First-principles data

## V6Al2Sn (space group C2/m)
r2SCAN results
remark: The state that began with all its spins parallel has lost its moments, and lies 15 meV per spin above this order in r2SCAN, which is far less than parallel spins do in the model. So its spins don't follow the model, and none of these values can be relied on
Néel temperature: 436 K
MFA critical temperature Tc: 708 K
Weiss temperature θW: -1350 K
energy width of the spin-wave spectrum: 428 meV
max. magnon speed: 110 km s⁻¹

## In2RhY (space group No. 63), (100) plane strained biaxially by +1.6%, remaining dimensions unchanged
CHGNet 0.3.0 (machine-learned potential) results
min. optical phonon freq. at Γ (imag. as negative): 37.64 cm-1

## Li2AlBO4 (space group I-4)
r2SCAN results
magnetic moment: 0.00 μ_B/atom

## AlAu2LaGe (space group No. 129)
r2SCAN results
real part of the relative permittivity at 633 nm: 1.4
imaginary permittivity ε″ at 633 nm: 15

## amorphous SnO2-ZnO-WO3-Ga2O3 (molar ratio 52.8:22.8:20.7:3.6)
r2SCAN+rVV10 results
remark: a learned potential made the glass; this method failed its lab check; its conductivities tend to be low
Allen–Feldman thermal conductivity κAF at 300 K: 0.695 W m-1 K-1
thermal diffusivity D at T = 300 K: 0.291 mm²/s

## CaSiAs2 (space group No. 33)
r2SCAN results
K0: 51 GPa

## Na3Np2VSe6 (space group C2/m)
r2SCAN results
saturation magnetization: 0.39 T
spin polarisation at the Fermi level: 100 %

## Sn in Pt at 700 K
r2SCAN results
minimum segregation energy: -0.490 eV
volume change per solute atom: 3.772 Å³

## IrW5Ta6 (space group No. 71)
r2SCAN+rVV10 results
enthalpy of formation: -0.24 eV per atom

## I-4 Ni3P(110) on P4/nmm ThOS(001)
r2SCAN+rVV10 with HSE06 band edges results
remark: this method failed a lab check: a barrier's change between two metals on one substrate
electron injection barrier: -0.05 eV
hole injection barrier: 1.90 eV

## IrRu7O16 (space group No. 71)
r2SCAN results
Ru root mean square displacement (1D RMSD) at 298 K: 0.048 Å
Ir root mean square displacement (1D RMSD) at 298 K: 0.045 Å
O root mean square displacement (1D RMSD) at 298 K: 0.065 Å

## Mo4VSi3 (space group No. 140), (101) surface, 8.6-Å-thick slab
r2SCAN results
DOS within ~0.2 eV of EF: 0.755 states/eV per atom

## TcV7La8O32 (space group No. 1)
HSE06 results
remark: the magnetic order is undecided
maximum local moment m_max: 0.92 μB
saturation magnetization: 0.03 T

## YBiO4 (space group P2/c), N on O's site, site 4g at 0.25 0.45 0.98
r2SCAN with HSE06 band edges results
remark: further charges may be stable
E(3+/2+) - E_VBM: 1.47 eV
E_CBM - E(3+/2+): 0.69 eV
E(2+/1+) - E_VBM: 1.48 eV
E_CBM - E(2+/1+): 0.68 eV
E(1+/1-) - E_VBM: 1.95 eV
E_CBM - E(1+/1-): 0.21 eV

## AlPtHo (space group No. 62)
r2SCAN results
(ρλ)_max (worst transport axis): 26.2 ×10⁻¹⁶ Ω m²

## Y4Te3Se4 (space group No. 12), CB electrons
r2SCAN with spin–orbit coupling results
Seebeck coefficient S at T = 600 K and doping concentration 1e+18 cm⁻³: -698 μV K⁻¹
Seebeck coefficient S at T = 600 K and doping concentration 1e+19 cm⁻³: -500 μV K⁻¹
Seebeck coefficient S at T = 600 K and doping concentration 1e+20 cm⁻³: -305 μV K⁻¹
Seebeck coefficient S at T = 600 K and doping concentration 1e+21 cm⁻³: -112 μV K⁻¹